Simulation summary

| crystal | symmetry | case | method | calculated maximum gap around the Fermi energy [eV] | calculated energy gap between occupied and unoccupied states [eV] |
|---|---|---|---|---|---|
| tetragonal Sr3GeO5 | I4/mcm | Sn-on-Ge substitution (Sn_Ge), substituted fraction x = 1/4 | HSE06 | 3.644 | 3.644 |